[HSE06] Au3F12Y (space group R-3c, rhombohedral): calculated band gap = 4.3 eV
[PBEsol] CuTaTi (space group P4/nmm, tetragonal), at 6 GPa (remark: without LO-TO splitting): highest zone-center phonon frequency = 274 cm⁻¹
[r2SCAN+rVV10 with HSE06 band edges] alpha-MoO3 (space group Pnma), Ta on Mo's site (remark: further charges may be stable): zero phonon line (electron capture at charge 0) = 1.87 eV, relaxation energy (electron capture at charge 0) = 1.02 eV, mean phonon energy (electron capture at charge 0) = 68 meV, lower bound on the Huang Rhys factor (electron capture at charge 0) = 14.9, classical barrier to nonradiative capture (electron capture at charge 0) = 0.18 eV, emission peak if radiative (electron capture at charge 0) = 0.85 eV
[r²SCAN] Ir2La2Y3 (space group C2/m, monoclinic): field gradient Vzz (La) = -6.26 ×10²¹ V/m², quadrupole coupling size (La) = 31.2 MHz, highest NQR line (La) = 6.60 MHz
[r2SCAN+rVV10] Mo(110) bonded to scheelite-type CaWO4(001) (remark: this method failed a lab check: a work of adhesion's change between two substrates): work of separation = 1.51 J/m², work of adhesion (at most twice the metal's surface energy) = 1.51 J/m², contact angle = 123 degrees
[HSE06] KFeO2 (space group I-42d), Rb substituting for K, 1 in 8: lattice constant a = 5.644 Å, lattice constant c = 8.077 Å, mean distance from the doped site to its 4 nearest neighbours = 2.804 Å, change in volume per atom = 0.933 %
[r2SCAN+rVV10] C8H9BrN2O (space group P21): energy above hull = 267 meV/atom, cohesive energy = 4.73 eV/atom, density = 1.84 g/cm³
[r2SCAN with HSE06 band edges] Li5TaO5 (space group C2/m), interstitial H, in the growth that favours it most: formation energy with Fermi level in mid gap = 0.78 eV
[r2SCAN+SOC] stannite copper magnesium tin sulfide (remark: The undoped crystal's own electrons and holes change the coefficient by 10 μV/K or more up to 10¹⁸ per cm³ at 600 K and up to 10¹⁹ at 900 K, and the second set's often at heavier doping and lower temperature too. Those values, of which some even have their sign reversed, hang on the gap, and on giving electrons and holes the same relaxation time. r2SCAN usually makes a gap too narrow. HSE06 gives these bands a gap of 1.47 eV): undoped Seebeck coefficient (a, 300 K) = -669 μV/K, undoped Seebeck coefficient (a, 600 K) = -306 μV/K, undoped Seebeck coefficient (a, 900 K) = -190 μV/K, undoped Seebeck coefficient (c, 300 K) = -817 μV/K, undoped Seebeck coefficient (c, 600 K) = -380 μV/K, undoped Seebeck coefficient (c, 900 K) = -248 μV/K
[HSE06] AsBaPt2 (space group I-42d, tetragonal) (remark: doubtful): density of states within about 0.2 eV of the Fermi level = 0.213 states/eV per atom
[r²SCAN] Ca4GaSi3 (space group Pmm2, orthorhombic): bulk modulus = 53 GPa
[r2SCAN+rVV10] BaGe2La2S8 (space group Cc, monoclinic): formation energy = -1.6 eV per atom
[r²SCAN] Ir2PdTi (space group P4/mmm, tetragonal): states at the Fermi level = 0.49 per eV per atom
[HSE06+D3] PbTe2Zn (space group R3m, rhombohedral), -2% biaxial strain in the (0001) plane: lattice constant a = 4.263 Å, lattice constant c = 26.18 Å, density = 6.381 g/cm³, mean distance to the nearest neighbour = 2.747 Å, shortest distance from Zn to its first shell of neighbours = 2.553 Å, longest distance from Zn to its first shell of neighbours = 2.924 Å
[r2SCAN+U+rVV10] Cl6CoIr (space group P1, triclinic): layer net moment = 2 μB per formula unit, layer thickness between outermost nuclei = 2.73 Å, layer spacing in the crystal = 5.62 Å, shortest contact between layers = 3.48 Å
[r²SCAN] copper indium sulfide (CuInS2) (space group I-42d, tetragonal) (remark: a coarse k-mesh leaves it low): electronic permittivity = 8.3 [experiment: electronic permittivity = 6.3 (chalcopyrite, from refractive index squared)]
[r²SCAN] Bi7O24Ti6Y (space group P1, triclinic): bulk modulus = 89 GPa
[HSE06] HoTaO4 (space group C2/c), interstitial Ho (remark: 4f levels left out): transition level above valence band (+3/+2) = 3.81 eV, transition level below conduction band (+3/+2) = 1.91 eV, transition level above valence band (+2/+1) = 4.17 eV, transition level below conduction band (+2/+1) = 1.55 eV
[SG4] B2AsN (space group P-4m2): lowest optical phonon at the zone centre (negative if imaginary) = 296.8 cm⁻¹
[AM05] AlCoNb (space group P63/mmc, hexagonal): density of states within about 0.2 eV of the Fermi level = 0.496 states/eV per atom
[r²SCAN] CrCuS3Sr (space group Cmcm, orthorhombic), at 300 K: cubic forces at classical thermal displacements percent of harmonic = 21, four phonon percent of heat carrying phonons scattering = 10, tunnelling percent of conductivity = 4
[r²SCAN] AuIrMg4Sn2 (space group P-6m2, hexagonal): calculated band gap = 0.0 eV
[r2SCAN+rVV10 shifted to the HSE06 gap] C15H17CuN5O (space group P21, monoclinic): refractive index at long wavelengths = 1.88, electronic permittivity = 3.54, refractive index at 589 nm = 1.97, birefringence at long wavelengths = 0.293, birefringence at 589 nm = 0.350, Abbe number = 11
[HSE06+SOC] cesium iodate (CsIO3) (space group R3m, rhombohedral), negative charge carriers (e⁻): highest power factor over relaxation time (with a coefficient of at least 100 microvolt per K, 300 K) = 3.1 ×10¹⁰ W/(m K² s), highest power factor over relaxation time (with a coefficient of at least 100 microvolt per K, 600 K) = 9.2 ×10¹⁰ W/(m K² s), highest power factor over relaxation time (with a coefficient of at least 100 microvolt per K, 900 K) = 25 ×10¹⁰ W/(m K² s)